First-principles data

FeOCl-type ZrNBr (absolute temperature 300 K) was studied in r2SCAN+rVV10, where its median group speed of heat-carrying modes in the direction of poorest heat conduction equals 1.5 km s⁻¹ and its median relaxation time τ of the heat carriers in the most thermally resistive direction equals 29 ps.